AuLaSrTe2Se (No. 63) by r²SCAN+rVV10 and r²SCAN -> frequency ω of the strongest infrared-active mode 126 cm⁻¹, I_IR of the strongest band 336 km/mol, total infrared intensity 1188 km/mol, ω_LO,max 176 cm⁻¹
ErNaS2 (No. 166) by r2SCAN meta-GGA -> frequency ω of the strongest infrared-active mode 189 cm⁻¹, I_IR of the strongest band 1112 km/mol, total infrared intensity 1456 km/mol, ω_LO,max 314 cm⁻¹
K2Zr(IO3)6 (R-3) by r2SCAN meta-GGA -> frequency ω of the strongest infrared-active mode 656 cm⁻¹, I_IR of the strongest band 8720 km/mol, total infrared intensity 21536 km/mol, ω_LO,max 830 cm⁻¹
disilver dimolybdate (No. 2) by r2SCAN meta-GGA -> frequency ω of the strongest infrared-active mode 549 cm⁻¹, I_IR of the strongest band 2654 km/mol, total infrared intensity 9591 km/mol, ω_LO,max 943 cm⁻¹
Ga4BaSb2O12 (No. 87) by r2SCAN meta-GGA -> frequency ω of the strongest infrared-active mode 415 cm⁻¹, I_IR of the strongest band 1932 km/mol, total infrared intensity 12842 km/mol, ω_LO,max 786 cm⁻¹
V2SrF6 (No. 162) by r²SCAN+U and HSE06 -> frequency ω of the strongest infrared-active mode 396 cm⁻¹, I_IR of the strongest band 1133 km/mol, total infrared intensity 1864 km/mol, ω_LO,max 517 cm⁻¹
Ta2Co4O9 (No. 165) by r²SCAN+U and HSE06 -> frequency ω of the strongest infrared-active mode 586 cm⁻¹, I_IR of the strongest band 2670 km/mol, total infrared intensity 13216 km/mol, ω_LO,max 783 cm⁻¹
alpha-MnMoO4 (C2/m) by r²SCAN+U and HSE06 -> frequency ω of the strongest infrared-active mode 707 cm⁻¹, I_IR of the strongest band 896 km/mol, total infrared intensity 4167 km/mol, ω_LO,max 992 cm⁻¹
AlIn7P8 (No. 216) by r²SCAN+rVV10 and r²SCAN -> frequency ω of the strongest infrared-active mode 305 cm⁻¹, I_IR of the strongest band 3949 km/mol, total infrared intensity 6480 km/mol, ω_LO,max 398 cm⁻¹
Mg3GeTe4 (No. 121) by r²SCAN+rVV10 and r²SCAN -> frequency ω of the strongest infrared-active mode 246 cm⁻¹, I_IR of the strongest band 568 km/mol, total infrared intensity 1972 km/mol, ω_LO,max 280 cm⁻¹
Bi2ZnO4 (C2/m) by r²SCAN+rVV10 and r²SCAN -> frequency ω of the strongest infrared-active mode 115 cm⁻¹, I_IR of the strongest band 1226 km/mol, total infrared intensity 5838 km/mol, ω_LO,max 592 cm⁻¹
BaRuO4F (P-1) by r²SCAN and HSE06 -> frequency ω of the strongest infrared-active mode 835 cm⁻¹, I_IR of the strongest band 598 km/mol, total infrared intensity 2388 km/mol, ω_LO,max 950 cm⁻¹
bloedite (Na2Mg(SO4)2·4H2O) by r2SCAN meta-GGA -> frequency ω of the strongest infrared-active mode 3495 cm⁻¹, I_IR of the strongest band 2462 km/mol, total infrared intensity 19027 km/mol, ω_LO,max 3542 cm⁻¹
Lu2Ba3O6 (No. 139) by r2SCAN meta-GGA -> frequency ω of the strongest infrared-active mode 239 cm⁻¹, I_IR of the strongest band 2658 km/mol, total infrared intensity 7821 km/mol, ω_LO,max 648 cm⁻¹
C6H12MnN8O4 (No. 2) by r²SCAN+rVV10 and HSE06 -> frequency ω of the strongest infrared-active mode 2149 cm⁻¹, I_IR of the strongest band 5160 km/mol, total infrared intensity 19358 km/mol, ω_LO,max 3328 cm⁻¹
HgMgS2 (No. 8) by r2SCAN meta-GGA -> frequency ω of the strongest infrared-active mode 322 cm⁻¹, I_IR of the strongest band 258 km/mol, total infrared intensity 1488 km/mol, ω_LO,max 388 cm⁻¹
AlFeF6 (No. 148) by r²SCAN+U and HSE06 -> frequency ω of the strongest infrared-active mode 583 cm⁻¹, I_IR of the strongest band 1270 km/mol, total infrared intensity 3287 km/mol, ω_LO,max 750 cm⁻¹
disodium chromate (No. 63) by r2SCAN meta-GGA -> frequency ω of the strongest infrared-active mode 935 cm⁻¹, I_IR of the strongest band 753 km/mol, total infrared intensity 2601 km/mol, ω_LO,max 1012 cm⁻¹
ZrSe2 (P63mc) by r²SCAN+rVV10 and r²SCAN -> frequency ω of the strongest infrared-active mode 115 cm⁻¹, I_IR of the strongest band 1722 km/mol, total infrared intensity 1777 km/mol, ω_LO,max 263 cm⁻¹
RhInZnO4 (No. 74) by r2SCAN meta-GGA -> frequency ω of the strongest infrared-active mode 448 cm⁻¹, I_IR of the strongest band 838 km/mol, total infrared intensity 3620 km/mol, ω_LO,max 640 cm⁻¹
Sr2BN2F (Pnma) by r2SCAN meta-GGA -> frequency ω of the strongest infrared-active mode 1728 cm⁻¹, I_IR of the strongest band 1215 km/mol, total infrared intensity 3747 km/mol, ω_LO,max 1778 cm⁻¹
phenacite (beryllium orthosilicate) by r2SCAN meta-GGA -> frequency ω of the strongest infrared-active mode 693 cm⁻¹, I_IR of the strongest band 1278 km/mol, total infrared intensity 5909 km/mol, ω_LO,max 1122 cm⁻¹
MnSrF4 (No. 88) by r²SCAN+U and HSE06 -> frequency ω of the strongest infrared-active mode 370 cm⁻¹, I_IR of the strongest band 476 km/mol, total infrared intensity 1338 km/mol, ω_LO,max 476 cm⁻¹
technetium(III) bromide (No. 59) by r²SCAN+rVV10 and PBEsol+U -> frequency ω of the strongest infrared-active mode 208 cm⁻¹, I_IR of the strongest band 120 km/mol, total infrared intensity 214 km/mol, ω_LO,max 274 cm⁻¹
MgZnSe2 (Pmc21) by r²SCAN+rVV10 and r²SCAN -> frequency ω of the strongest infrared-active mode 289 cm⁻¹, I_IR of the strongest band 167 km/mol, total infrared intensity 922 km/mol, ω_LO,max 336 cm⁻¹
Sr2PdPtO6 (R-3) by r2SCAN meta-GGA -> frequency ω of the strongest infrared-active mode 554 cm⁻¹, I_IR of the strongest band 4554 km/mol, total infrared intensity 9819 km/mol, ω_LO,max 599 cm⁻¹
FeTlF3 (No. 65) by r²SCAN+U and HSE06 -> frequency ω of the strongest infrared-active mode 183 cm⁻¹, I_IR of the strongest band 190 km/mol, total infrared intensity 1322 km/mol, ω_LO,max 471 cm⁻¹
Pb3Zn3WO14P2 (No. 150) by r2SCAN meta-GGA -> frequency ω of the strongest infrared-active mode 498 cm⁻¹, I_IR of the strongest band 2774 km/mol, total infrared intensity 18851 km/mol, ω_LO,max 1105 cm⁻¹